Computed values

Al3InSe4 (Pm-3m); AM05; unit cell volume: 168.5 Å³; number of formula units Z: 1
TaNb2Au6In3 (Cmmm); DFT (r2SCAN); conventional cell volume (Z = 2): 444.1 Å³
Au3Zn (P4/mbm); DFT (r2SCAN); volume of the unit cell (Z = 2): 133.9 Å³
Rb2ThCl6 (P-3m1); r2SCAN0; unit cell volume: 288.0 Å³; number of formula units Z: 1
Pt17Ag4Ge3 (P-1); DFT (r2SCAN); unit cell volume (Z = 2): 748.3 Å³; volume per atom: 15.59 Å³
Rb2CaMnF6 (Fm-3m); DFT (r2SCAN); volume of the conventional unit cell (Z = 4): 652.4 Å³; volume per atom: 16.31 Å³
MnPt12Al3 (P4/mmm); DFT (r2SCAN); volume of the conventional unit cell: 236.5 Å³; number of formula units Z: 1
Na5AgI4 (I4/mmm); r2SCAN+rVV10; unit cell volume: 640.0 Å³; number of formula units Z: 2; volume per atom: 32.00 Å³
Bi4Ta2O11 (P-1); DFT (r2SCAN); unit-cell volume (Z = 2): 495.0 Å³
K2InGaS4 (Pc); DFT (PBEsol); unit-cell volume (16 atoms): 426.3 Å³
Rh2HfSi (Cmcm); DFT (r2SCAN); cell volume: 241.4 Å³; number of atoms in the cell: 16; volume per atom: 15.09 Å³
Nb4Mo2Si3Ge (Immm); r2SCAN+D3(BJ); unit cell volume: 612.6 Å³; number of formula units Z: 4
CsRh2Si2 (I4/mmm); DFT (PBE); volume of the conventional unit cell: 247.2 Å³; number of atoms in the cell: 10
Rb2TeBr2F4 (I4/mmm); r2SCAN+rVV10; conventional cell volume: 479.5 Å³; number of formula units Z: 2
BaSr3V2O8 (Amm2); DFT (r2SCAN); volume of the unit cell: 380.2 Å³; number of formula units Z: 2; volume per atom: 13.58 Å³
BaHf3V8O24 (P-1); hybrid DFT (HSE06); unit cell volume: 515.2 Å³; number of formula units Z: 1
Cd5SnS5Te (P3m1); SevenNet-l3i5 (machine-learned potential); unit cell volume (12 atoms): 274.5 Å³; volume per atom: 22.88 Å³
Ag5PdAl (P1); EAM (force field); unit cell volume (Z = 1): 115.7 Å³
Y3ScO6 (R-3); DFT (r2SCAN); volume of the unit cell (hexagonal axes): 846.0 Å³; number of formula units Z: 6
CrPd12Cu6 (R-3); DFT (r2SCAN); cell volume (hexagonal axes): 792.3 Å³; number of formula units Z: 3
Ca3Bi2Sb (P6_3/mcm); MACE-MPA-0 (machine-learned potential); volume of the unit cell: 416.4 Å³; number of atoms in the cell: 12
PrPd2In (P63/mmc); DFT (r2SCAN); volume of the conventional unit cell (Z = 2): 172.6 Å³
AlSbO3 (Pm-3m); MACE-MPA-0 (machine-learned potential); unit cell volume: 54.62 Å³; number of atoms in the cell: 5
PbMg3SeTe3 (Pmm2); PET-OMat-S+D3(BJ) (machine-learned potential); cell volume: 275.8 Å³; number of formula units Z: 1
WSe6ICl6 (P-1); r2SCAN+U+rVV10; volume of the unit cell: 389.1 Å³; number of formula units Z: 1; volume per atom: 27.79 Å³
SrYSi4N7 (P6_3mc); hybrid DFT (HSE06); volume of the unit cell: 306.0 Å³; number of formula units Z: 2
LiMn2F6 (C2/c); DFT (PBE); cell volume V: 423.0 Å³; number of atoms in the cell: 36
topaz-OH (Al2SiO4(OH)2) (Pnma); revTPSS; volume of the conventional unit cell (44 atoms): 360.8 Å³
SnSi3O8 (Pmm2); DFT (r2SCAN); cell volume: 212.5 Å³; number of formula units Z: 2
L10 CrPt (P4/mmm); DFT (r2SCAN); cell volume V: 28.58 Å³; number of atoms in the cell: 2
Mo3CoNi2Si3 (Imm2); r2SCAN+rVV10; cell volume (Z = 2): 255.0 Å³
Sn2GeSi (P-4m2); revTPSS; unit cell volume: 112.4 Å³; number of formula units Z: 1; volume per atom: 28.10 Å³